{"formula": "ZnAl2O4", "sg": "Cmcm, #63", "xc": "MACE-MPA-0 (machine-learned potential)", "lowest zone-center optical phonon frequency (negative if imaginary) [1/cm]": 60.80}
{"formula": "Rb2KInI4", "sg": "P2/m, #10", "xc": "r²SCAN", "lowest zone-center optical phonon frequency (negative if imaginary) [1/cm]": 22.83, "mean high-frequency relative permittivity": 3.257, "mean long-wavelength refractive index": 1.805}
{"formula": "TiNi5", "sg": "Cmmm, #65", "case": "-3% [001] uniaxial strain, lateral dimensions fixed", "xc": "MACE-MPA-0 (machine-learned potential)", "lowest zone-center optical phonon frequency (negative if imaginary) [1/cm]": 151.7}
{"formula": "MgCd2SeSTe", "sg": "Cm", "case": "+3% biaxial strain in the (001) plane", "xc": "PET-OMat-S+D3(BJ) (machine-learned potential)", "lowest zone-center optical phonon frequency (negative if imaginary) [1/cm]": 45.41}
{"formula": "LiCdPS4", "sg": "I-4", "case": "on the lattice of LiCdPSe4", "xc": "GGA-PBEsol", "lowest zone-center optical phonon frequency (negative if imaginary) [1/cm]": 61.77, "mean high-frequency relative permittivity": 4.485, "mean long-wavelength refractive index": 2.118, "birefringence (ne − no)": 0.064}
{"formula": "RuCo2NiAl2", "sg": "P3m1, #156", "xc": "LDA", "remark": "doubtful", "lowest zone-center optical phonon frequency (negative if imaginary) [1/cm]": 164.5}
{"formula": "LiZn2GaSe4", "sg": "I-42m, #121", "xc": "vdW-DF2", "lowest zone-center optical phonon frequency (negative if imaginary) [1/cm]": 71.25}
{"formula": "MnIn", "sg": "P6/mmm, #191", "case": "uniaxial strain ε = -1% along [11-20]", "xc": "SevenNet-0 (machine-learned potential)", "lowest zone-center optical phonon frequency (negative if imaginary) [1/cm]": 42.53}
{"formula": "KNaLiVTe4", "sg": "I-4, #82", "xc": "PET-MAD-S 1.6+D3(BJ) (machine-learned potential)", "lowest zone-center optical phonon frequency (negative if imaginary) [1/cm]": 35.51}
{"formula": "WRu3Al2", "sg": "P4/mmm", "case": "-2% biaxial strain in the (100) plane", "xc": "HSE", "lowest zone-center optical phonon frequency (negative if imaginary) [1/cm]": 114.1}
{"formula": "InAl4SbAs4", "sg": "R3m, #160", "case": "+1% (11-20) biaxial strain, out-of-plane dimension fixed", "xc": "r²SCAN", "lowest zone-center optical phonon frequency (negative if imaginary) [1/cm]": 40.26}
{"formula": "Mg2SiGeBi4", "sg": "I-4", "xc": "AM05", "lowest zone-center optical phonon frequency (negative if imaginary) [1/cm]": 20.98}
{"formula": "PbGe", "sg": "Imm2", "xc": "LDA", "lowest zone-center optical phonon frequency (negative if imaginary) [1/cm]": 22.45}
{"formula": "Cd3Hg2Se3Te2", "sg": "Cm", "xc": "GGA-PBEsol", "lowest zone-center optical phonon frequency (negative if imaginary) [1/cm]": 20.46}
{"formula": "Ba2FeInO6", "sg": "Fm-3m, #225", "xc": "r²SCAN", "remark": "not the ground state", "lowest zone-center optical phonon frequency (negative if imaginary) [1/cm]": 127.0}
{"formula": "Ca2MgN2", "sg": "C2/m, #12", "case": "(001)-plane biaxial strain: +0.5%", "xc": "r²SCAN", "lowest zone-center optical phonon frequency (negative if imaginary) [1/cm]": 146.4}